We ran r2SCAN on KCuVO3 (C2/c) (remark: another spin order may be lower) and found that its magnetic moment per formula unit is 1.00 μB.
When La3InTh2N4 (P63/mmc) is calculated with r2SCAN, the magnetic moment per formula unit is 1.14 μB.
We ran r2SCAN+rVV10 on BiAlCl6 (P21/c) and found that its magnetic moment per formula unit is 0.00 μB.
When Hf2N2S (Immm) is calculated with r2SCAN+rVV10, the magnetic moment per formula unit is 0.00 μB.
We ran r2SCAN on K2ZnZrSeS3 (Cm) and found that its magnetic moment per formula unit is 0.00 μB.
We ran PBEsol on MgZn3V2O8 (R-3m) (remark: another spin order may be lower) and found that its magnetic moment per formula unit is 2.00 μB.
When Fe5Co2Pt2Ni (P2/m) is calculated with PBE (remark: another spin order may be lower), the magnetic moment per formula unit is 18.08 μB.
We ran r2SCAN on La2Mn2O5N (C2) and found that its magnetic moment per formula unit is 0.00 μB.
We ran r2SCANh on wolframite-type ScTaO4 (P2/c) and found that its magnetic moment per formula unit is 0.00 μB.
We ran PBEsol on TiAu2 (I4/mmm) and found that its magnetic moment per formula unit is 0.30 μB.
We ran r2SCAN on CoV2Se4 (C2/m) (remark: the magnetic order is undecided) and found that its magnetic moment per formula unit is 0.00 μB.
We ran r2SCAN+U on Ca2Hg2FeO5 (C2/m) and found that its magnetic moment per formula unit is 0.00 μB.
We ran r2SCAN+rVV10 on KAg2Te2 (I4/mmm) and found that its magnetic moment per formula unit is 0.00 μB.
When VPtS3Te (P3m1) is calculated with PBEsol (remark: another spin order may be lower), the magnetic moment per formula unit is 1.17 μB.
We ran r2SCAN+rVV10 on CdZnSe2 (P-4m2) and found that its magnetic moment per formula unit is 0.00 μB.
We ran PBEsol on Cr4CoAs4 (I4/m) (remark: the magnetic order is undecided) and found that its magnetic moment per formula unit is 0.77 μB.